First-principles data

r2SCAN + SOC predicts that BiSb3Te6 [R3m] (remark: The undoped crystal's own electrons and holes change the coefficient by 10 μV/K or more up to 10¹⁹ per cm³ at 300 K, up to 10¹⁹ at 600 K and up to 10²⁰ at 900 K, and the second set's often at heavier doping and lower temperature too. Those values hang on the gap, and on giving electrons and holes the same relaxation time. r2SCAN usually makes a gap too narrow. HSE06 gives these bands a gap of 0.13 eV) has a undoped Seebeck coefficient (a, 300 K) of 131 μV/K and a undoped Seebeck coefficient (a, 600 K) of 56 μV/K. HSE06 + SOC predicts that Bi4Se5S [C2/m] has a undoped Seebeck coefficient (third, 300 K) of -13 μV/K, a undoped Seebeck coefficient (third, 600 K) of 42 μV/K and a undoped Seebeck coefficient (third, 900 K) of 84 μV/K. HSE06 + SOC gives Br12CoSc7 [R-3] (remark: The electrons are so heavy that they may hop rather than move in bands, which the calculation assumes) a undoped Seebeck coefficient (a, 300 K) of 631 μV/K, a undoped Seebeck coefficient (a, 600 K) of 392 μV/K, a undoped Seebeck coefficient (a, 900 K) of 304 μV/K, a undoped Seebeck coefficient (c, 300 K) of 300 μV/K, a undoped Seebeck coefficient (c, 600 K) of 180 μV/K and a undoped Seebeck coefficient (c, 900 K) of 123 μV/K. HSE06 + SOC gives Rh2Se4Zn [Fd-3m] a undoped Seebeck coefficient (600 K) of -757 μV/K and a undoped Seebeck coefficient (900 K) of -531 μV/K. HSE06 + SOC gives K2PdSe2 [Immm] a undoped Seebeck coefficient (900 K) of -249 μV/K. HSE06 + SOC predicts that MgP2 [Cmce] has a undoped Seebeck coefficient (a, 900 K) of -363 μV/K, a undoped Seebeck coefficient (b, 900 K) of -346 μV/K and a undoped Seebeck coefficient (c, 900 K) of -483 μV/K. r2SCAN + SOC gives K2SrCdSb2 [Pmc21] (remark: The undoped crystal's own electrons and holes change the coefficient by 10 μV/K or more up to 10¹⁸ per cm³ at 600 K and up to 10¹⁹ at 900 K, and the second set's often at heavier doping and lower temperature too. Those values hang on the gap, and on giving electrons and holes the same relaxation time. r2SCAN usually makes a gap too narrow. HSE06 gives these bands a gap of 0.73 eV) a undoped Seebeck coefficient (300 K) of -496 μV/K, a undoped Seebeck coefficient (600 K) of -293 μV/K and a undoped Seebeck coefficient (900 K) of -216 μV/K. r2SCAN + SOC predicts that 1T-platinum disulphide (remark: The undoped crystal's own electrons and holes change the coefficient by 10 μV/K or more up to 10¹⁸ per cm³ at 600 K and up to 10¹⁹ at 900 K, and the second set's often at heavier doping and lower temperature too. Those values, of which some even have their sign reversed, hang on the gap, and on giving electrons and holes the same relaxation time. r2SCAN usually makes a gap too narrow. HSE06 gives these bands a gap of 1.30 eV) has a undoped Seebeck coefficient (a, 600 K) of -253 μV/K, a undoped Seebeck coefficient (a, 900 K) of -153 μV/K, a undoped Seebeck coefficient (c, 600 K) of -271 μV/K and a undoped Seebeck coefficient (c, 900 K) of -226 μV/K. HSE06 + SOC predicts that MoNiP2 [P63/mmc] has a undoped Seebeck coefficient (300 K) of 1 μV/K and a undoped Seebeck coefficient (600 K) of -1 μV/K. DFT-HSE06 gives As2NiTm2 [P63/mmc] a undoped Seebeck coefficient (300 K) of -12 μV/K, a undoped Seebeck coefficient (600 K) of -22 μV/K and a undoped Seebeck coefficient (900 K) of -27 μV/K. r2SCAN + SOC gives Mo3Te3Tl [P63/m] (remark: The undoped crystal's own electrons and holes change the coefficient by 10 μV/K or more up to 10²⁰ per cm³ at 300 K, up to 10²⁰ at 600 K and up to 10²⁰ at 900 K, and the second set's often at heavier doping and lower temperature too. Those values, of which some even have their sign reversed, hang on the overlap, and on giving electrons and holes the same relaxation time. r2SCAN can close a real gap. HSE06 gives these bands no gap) a undoped Seebeck coefficient (300 K) of 26 μV/K, a undoped Seebeck coefficient (600 K) of 7 μV/K and a undoped Seebeck coefficient (900 K) of -2 μV/K. HSE06 + SOC predicts that InSbTe2 [R3m] has a undoped Seebeck coefficient (a, 300 K) of 12 μV/K, a undoped Seebeck coefficient (a, 600 K) of 38 μV/K, a undoped Seebeck coefficient (a, 900 K) of 33 μV/K, a undoped Seebeck coefficient (c, 300 K) of -45 μV/K, a undoped Seebeck coefficient (c, 600 K) of -42 μV/K and a undoped Seebeck coefficient (c, 900 K) of -48 μV/K. r2SCAN + SOC predicts that Cu2HgSnTe3S [Cm] (remark: The undoped crystal's own electrons and holes change the coefficient by 10 μV/K or more up to 10²⁰ per cm³ at 300 K, up to 10²⁰ at 600 K and up to 10²⁰ at 900 K, and the second set's often at heavier doping and lower temperature too. Those values, of which some even have their sign reversed, hang on the overlap, and on giving electrons and holes the same relaxation time. r2SCAN can close a real gap. HSE06 gives these bands a gap of 0.25 eV) has a undoped Seebeck coefficient (best conducting, 300 K) of 24 μV/K, a undoped Seebeck coefficient (best conducting, 600 K) of 9 μV/K, a undoped Seebeck coefficient (best conducting, 900 K) of -7 μV/K, a undoped Seebeck coefficient (second, 300 K) of -15 μV/K, a undoped Seebeck coefficient (second, 600 K) of -30 μV/K and a undoped Seebeck coefficient (second, 900 K) of -38 μV/K. r2SCAN + SOC predicts that CaSr5Te6 [C2/m] has a undoped Seebeck coefficient (900 K) of -295 μV/K. HSE06 + SOC gives Ag2MgSe4Sn [I-42m] a undoped Seebeck coefficient (600 K) of -559 μV/K and a undoped Seebeck coefficient (900 K) of -369 μV/K. r2SCAN + SOC predicts that CaP7 [P21/c] (remark: The undoped crystal's own electrons and holes change the coefficient by 10 μV/K or more up to 10¹⁸ per cm³ at 900 K, and the second set's often at heavier doping and lower temperature too. Those values hang on the gap, and on giving electrons and holes the same relaxation time. r2SCAN usually makes a gap too narrow. HSE06 gives these bands a gap of 1.62 eV) has a undoped Seebeck coefficient (best conducting, 600 K) of -133 μV/K, a undoped Seebeck coefficient (best conducting, 900 K) of -65 μV/K, a undoped Seebeck coefficient (second, 600 K) of -295 μV/K, a undoped Seebeck coefficient (second, 900 K) of -116 μV/K, a undoped Seebeck coefficient (third, 600 K) of -335 μV/K and a undoped Seebeck coefficient (third, 900 K) of -284 μV/K.